* RbBrF2 (P63/mmc): r²SCAN unit cell volume 216.1 Å³, number of atoms in the cell 8
* cubic perovskite calcium ruthenium trioxide: MACE-MPA-0 (machine-learned potential) unit cell volume (5 atoms) 60.95 Å³
* ordered Mg$_{0.4}$Zn$_{0.6}$S$_{0.6}$Te$_{0.4}$ (No. 160): r²SCAN unit cell volume (hexagonal axes) 735.0 Å³, number of atoms in the cell 30, volume per atom 24.50 Å³
* RuRh$_{2}$Co (No. 166): MACE-MPA-0 (machine-learned potential) unit cell volume (hexagonal axes, Z = 3) 162.3 Å³, volume per atom 13.53 Å³